Cs3SrCr2Br9 [P-3m1] by r2SCAN+U+rVV10 -> n(Cs 5p) per atom summed over filled states 6.0, occupied Cs 5p band centre relative to EF -8.54 eV, n(Cr 3d) per atom summed over filled states 4.7, occupied Cr 3d band centre relative to EF -2.31 eV, n(Br 4p) per atom summed over filled states 5.6, occupied Br 4p band centre relative to EF -3.31 eV
W3Te2Se4 [P-6m2], selenium vacancy (VSe), at (x, y, z) = (0, 0, 0.25), Wyckoff 2g by r2SCAN+rVV10 with HSE06 band edges (remark: further charges may be stable) -> no. of unpaired electrons for defect charge 0 0.00, no. of unpaired electrons for defect charge -1 1, no. of unpaired electrons for defect charge -2 0.00
fersmite (calcium metaniobate), (100)-oriented surface, outermost layer O, subsurface Nb by r2SCAN meta-GGA -> O surface-atom displacement along the outward normal, referenced to the slab center -0.08 angstrom
SrPdAu2Ge [Imm2] by r2SCAN meta-GGA -> absorptive part of the interband relative permittivity at 3 eV 7.4, absorptive part of the interband relative permittivity at 5 eV 4.7
Mn3B [Cmcm], double counting: fixed, bands: r2scan, kelvin: 600 by r2SCAN+DMFT at 600 K with a fixed double counting, paramagnetic -> DMFT spectral gap in the paramagnetic state 0.0 eV, long-time μ_loc (DMFT) 1.78 μ_B, largest DMFT instantaneous on-site magnetic moment (z component) 2.60 μ_B
niobium(V) oxybromide [P-42_1m] by r2SCAN+rVV10 shifted to the HSE06 gap -> photon energy hν at the 1 per micron onset of direct absorption 3.15 eV, calculated absorption onset relative to the band gap 0.18 eV, photon energy hν at the 10 per micron onset of direct absorption 3.27 eV, α_direct at λ = 589 nm 0.00 per μm, theoretical maximum power conversion efficiency of a 0.5 μm thick solar cell from direct absorption 3.2 %
CuInSb2S5 [Cmc2_1] by r2SCAN meta-GGA -> electric field gradient (EFG) Vzz at copper nuclei -1.77 ×10²¹ V/m², Cu quadrupolar asymmetry parameter ηQ 0.50, absolute value of eQV_zz/h at the copper nucleus 9.43 MHz, highest-frequency Cu NQR line 4.91 MHz, electric field gradient (EFG) Vzz at indium nuclei 11.7 ×10²¹ V/m², In quadrupolar asymmetry parameter ηQ 0.46
NaSiB6 [Cmce], interstitial H by r2SCAN+rVV10, against HSE06's band edges -> defect donor level below the conduction band edge 1.01 eV, acceptor level position above Ev 1.90 eV, depth ΔE of the deepest defect level from the closer of Ec and Ev 1.01 eV, formation energy of interstitial H⁺ with the Fermi level at the valence band maximum 0.55 eV
PdSbSe [P213] by r2SCAN meta-GGA -> pressure derivative of the highest mode frequency 1.9 cm-1/GPa, γi of the highest-frequency mode 0.93, min. Grüneisen γ (modes ≥ 50 cm-1) 0.0, bulk modulus B 91 GPa
VPt9Sn2 [P4/mmm] by r2SCAN meta-GGA -> n(V 3d) per atom summed over filled states 3.7, occupied V 3d band centre relative to EF -2.49 eV, n(Pt 5d) per atom summed over filled states 9.0, occupied Pt 5d band centre relative to EF -3.67 eV, n(Sn 5s) per atom summed over filled states 1.4, occupied Sn 5s band centre relative to EF -8.42 eV
BaIr2Sn4 [Pnma] by r2SCAN meta-GGA -> ħω_p 3.28 eV, root-mean-square Fermi velocity 5.46 ×10⁵ m/s, ρλ 25.9 ×10⁻¹⁶ Ω m², smallest intraband plasma frequency 1.82 eV, largest intraband plasma frequency 5.01 eV, ρλ product along the best axis 11.4 ×10⁻¹⁶ Ω m²
Tb2BiO2 [I4/mmm], (001)-oriented surface, outermost layer Tb, subsurface 2 O and, on the other side, outermost layer Bi, subsurface Tb by r2SCAN meta-GGA -> mean surface excess energy per unit area 1.33 J/m², mean direction-averaged surface stress (tensile positive) -0.2 N/m
CsNaHgTe2 [I-4m2] by r2SCAN+rVV10 shifted to the HSE06 gap -> RI (long-wavelength limit) 2.68, ε∞ 7.20, refractive index at a wavelength of 589 nm 3.20, long-wavelength refractive-index anisotropy 0.100, double refraction for 589 nm light 0.215, photon energy hν at the 1 per micron onset of direct absorption 1.20 eV
AlCl3 [C2/m], holes by r2SCAN + SOC -> S (900 K, doping 1e+18 cm⁻³) 827 μV K⁻¹, S (900 K, doping 1e+19 cm⁻³) 628 μV K⁻¹, S (900 K, doping 1e+20 cm⁻³) 431 μV K⁻¹, S (900 K, doping 1e+21 cm⁻³) 240 μV K⁻¹
TiRu7 [Fm-3m] by GGA-PBEsol -> lowest Γ-point phonon frequency excluding acoustic modes (imaginary reported as negative) 76.66 cm⁻¹
SrYAgSe3 [C2/m] by r2SCAN+rVV10 -> mh* along b 0.24 m_0, mh* (2° from c) 0.74 m_0, valence-band hole effective mass at an angle of 2° to the reciprocal axis a* 9.9 m_0
BaPtTe [P63/mmc] by r2SCAN+rVV10 -> mean atomic volume 28.6 Å3/atom
HfTiNbSi6 [Cm], neutral silicon vacancy (VSi) (next to 4 Hf, 1 Nb and 4 Si), supercell of 36 atoms by GGA-PBEsol -> D(E) averaged from about 0.4 eV below to about 0.4 eV above EF 0.646 states/eV per atom
CaMo2O7 [P21] by r2SCAN meta-GGA -> shear modulus of elasticity 13.0 GPa, modulus of elasticity in tension 32.9 GPa, transverse contraction ratio 0.26, mass per unit volume 3.08 g cm⁻³, bulk modulus −V(∂P/∂V) 22.0 GPa, A^U 2.9
C16H20N2OS [P-1] by r2SCAN+rVV10 -> electron density-of-states effective mass 6.6 m_0, NC (300 K) 4.3e+20 cm^-3, energy separation between the two lowest conduction bands 0.23 eV, mh* 23 m_0, density of states effective mass of holes 8.4 m_0, valence band effective density of states Nv at room temperature 6.1e+20 cm^-3
MgCuAl2 [Cmcm] by r2SCAN meta-GGA -> electric field gradient (EFG) Vzz at magnesium nuclei 1.49 ×10²¹ V/m², Mg quadrupolar asymmetry parameter ηQ 0.96, absolute value of eQV_zz/h at the magnesium nucleus 7.15 MHz, highest-frequency Mg NQR line 1.90 MHz, electric field gradient (EFG) Vzz at copper nuclei -0.89 ×10²¹ V/m², Cu quadrupolar asymmetry parameter ηQ 0.49
K4NdDy3Te8 [R-3m] by r2SCAN+rVV10 -> ab-plane hole mass 0.37 m_0, effective mass of holes in the c direction 2.2 m_0
Na4YPu3S8 [R-3m] by r2SCAN meta-GGA -> magnitude of the spin contribution to the plutonium magnetic moment in the presence of SOC 4.56 μ_B, total spin magnetization with SOC 14.55 μB per formula unit
Ag4P2S7 [C2/c], N on S's site, site 4e at 0 -0.0 0.25 by r2SCAN with HSE06 band edges -> no. of unpaired electrons for defect charge 0 1, no. of unpaired electrons for defect charge -1 0.00